formula & space group & method & remark & result \\
\hline
tetragonal ordered Cd$_{0.2}$Hg$_{0.8}$Te & I$\bar{4}$m2 & PBE & - & unit cell volume (20 atoms) 738.8 Å³ \\
monoclinic SrCdAlF$_{7}$ & C2/m & r2SCAN & - & unit cell volume (40 atoms) 502.0 Å³ \\
cubic BaSrCrNbO$_{6}$ & F$\bar{4}$3m & HSE06 & not the ground state & unit cell volume (40 atoms) 503.1 Å³ \\
Ca5Au2N4 & P4/ncc & r2SCAN & - & unit cell volume (44 atoms) 825.4 Å³ \\
monoclinic Ni$_{8}$BeGe$_{3}$ & Pm & r2SCAN & - & unit cell volume (12 atoms) 131.9 Å³ \\
orthorhombic ZrAu$_{3}$ & Pmmn & vdW-DF2 & - & unit cell volume (Z = 2) 165.1 Å³; volume per atom 20.63 Å³ \\
monoclinic Li$_{2}$YScI$_{8}$ & C2/m & PET-OMat-S+D3(BJ) (machine-learned potential) & - & unit cell volume 829.9 Å³; number of atoms in the cell 24; volume per atom 34.58 Å³ \\
Cu2HgSnTe4 & I-42m & r²SCAN+D3(BJ)-ATM & - & unit cell volume (16 atoms) 477.4 Å³; volume per atom 29.84 Å³ \\
orthorhombic SnC & Imm2 & HSE03 & - & unit cell volume (Z = 6) 194.0 Å³ \\
InNiF6 & R-3 & r2SCAN & - & unit cell volume (hexagonal axes, 24 atoms) 306.5 Å³ \\
rhombohedral KCd$_{2}$BO$_{3}$BrCl & R3 & PBEsol & - & unit cell volume (hexagonal axes) 672.5 Å³; number of formula units Z 3 \\
CdZn4S2Te3 & Cm & PBEsol & - & unit cell volume 505.2 Å³; number of formula units Z 2; volume per atom 25.26 Å³ \\
Ni2SiO5 & P21/c & r²SCAN+U & - & unit cell volume 316.8 Å³; number of atoms in the cell 32 \\
Mn2AlSi & I4/mmm & r2SCAN & - & unit cell volume 103.0 Å³; number of atoms in the cell 8 \\
cubic MnFe$_{15}$ & Pm$\bar{3}$m & MEAM (force field) & - & unit cell volume (Z = 1) 188.2 Å³; volume per atom 11.76 Å³ \\
tetragonal Ag$_{2}$AuAsSe$_{4}$ & I$\bar{4}$ & r²SCAN+D3(BJ) & - & unit cell volume 407.5 Å³; number of formula units Z 2 \\
Al3GaP2Bi2 & C2 & r2SCAN & - & unit cell volume 408.5 Å³; number of formula units Z 2; volume per atom 25.53 Å³ \\
tetragonal Au$_{4}$Be$_{3}$ & I4/mmm & r2SCAN & - & unit cell volume (Z = 2) 188.6 Å³ \\
triclinic In$_{2}$LuAlSe$_{2}$S$_{4}$ & P1 & PBEsol & - & unit cell volume 220.2 Å³; number of formula units Z 1; volume per atom 22.02 Å³ \\
tetragonal Li$_{2}$IrPdN & P4/mmm & r2SCAN & - & unit cell volume 60.10 Å³; number of atoms in the cell 5 \\
monoclinic BiTaTe$_{4}$ & C2/m & rev-vdW-DF2 & - & unit cell volume 379.8 Å³; number of atoms in the cell 12 \\
rock-salt CoO & Fm$\bar{3}$m & optB86b-vdW & - & unit cell volume 71.92 Å³; number of atoms in the cell 8; volume per atom 8.990 Å³ \\
cubic In$_{2}$Cu & Fm$\bar{3}$m & PBEsol & - & unit cell volume 245.4 Å³; number of formula units Z 4 \\
Hg3Ga3Te2SeI3 & P31m & HSE06+D3 & - & unit cell volume (Z = 1) 392.8 Å³ \\
monoclinic Na$_{5}$AgF$_{6}$ & P2/m & PET-MAD-S 1.6 (machine-learned potential) & - & unit cell volume (12 atoms) 152.1 Å³; volume per atom 12.67 Å³ \\
InGeTe2 & R-3m & r²SCAN+rVV10 & - & unit cell volume (hexagonal axes, 12 atoms) 334.1 Å³ \\
MgNpRuO6 & P42nm & r2SCAN & - & unit cell volume (Z = 2) 211.1 Å³; volume per atom 11.73 Å³ \\
orthorhombic ordered Cs$_{0.75}$Na$_{0.25}$Pb & Cmcm & HSEsol & - & unit cell volume 1393 Å³; number of atoms in the cell 32 \\
orthorhombic La$_{2}$CuO$_{4}$ & Cmce & PBE & - & unit cell volume (Z = 4) 392.0 Å³ \\
rhombohedral PdGaSn & R3m & PET-OMat-S (machine-learned potential) & - & unit cell volume (hexagonal axes, 9 atoms) 177.0 Å³; volume per atom 19.67 Å³ \\
monoclinic Ca$_{2}$LaN$_{2}$ & C2/m & rev-vdW-DF2 & - & unit cell volume 218.6 Å³; number of atoms in the cell 10 \\
HfPd6Pt & P4/mmm & r2SCAN & - & unit cell volume (Z = 1) 123.4 Å³ \\